DFT results

Compound  experiment  Method  Remark  Valence offset (film less substrate) [eV]  Conduction offset (film less substrate) [eV]
F-43m CdTe(110) on P-4m2 HgCdTe2(100) [zincblende (110)], fit 4  -  DFT-HSE06  this method missed its lab check  -0.25  0.59
cubic CaSe(100)/layered antiperovskite Na4OI2(001) interface  -  r2SCAN+rVV10 with HSE06 band edges  -  0.59  -0.28
Cmcm BaPdS2(010) on Ia-3 Lu2O3(110)  -  r2SCAN+rVV10 with HSE06 band edges  -  1.83  -2.68
hexagonal MoSe2(0001)/orthorhombic Ca2SnO4(010) interface  -  r2SCAN+rVV10 with HSE06 band edges  -  1.44  -1.64
trigonal MgBe2N2(10-11)/hexagonal WSe2(0001) interface, coincidence cell 2  -  r2SCAN+rVV10 with HSE06 band edges  -  0.362  4.37
cubic GaAs(110)/cubic Li3Sb(110) interface  -  r2SCAN+rVV10 with HSE06 band edges  -  -0.184  0.0939
cubic InP(100)/tetragonal MgSiAs2(001) interface, coincidence cell 2  -  r2SCAN+rVV10  not checked against measurements  -0.07  -0.47
P4/nmm NdOBr(001) on Fm-3m MgO(100)  -  r2SCAN+rVV10 with HSE06 band edges  4f levels left out  -1.73  -2.93
P-4m2 AlGaAs2(100) [zincblende (110)] on F-43m GaAs(110)  the interface of GaAs with Al0.5Ga0.5As: valence band offset 0.21 eV (in size, optical)  r2SCAN+rVV10  not checked against measurements  -0.24  0.21
cubic InAs(110)/monoclinic ScNbO4(110) interface, coincidence cell 2  -  r2SCAN+rVV10 with HSE06 band edges  -  3.23  -1.62
orthorhombic Na2S5(110)/cubic La2O3(110) interface  -  r2SCAN+rVV10 with HSE06 band edges  -  0.370  -1.76
rhombohedral RhF3(10-14)/cubic MgTe2(110) interface  -  r2SCAN+rVV10 with HSE06 band edges  -  -1.90  -0.44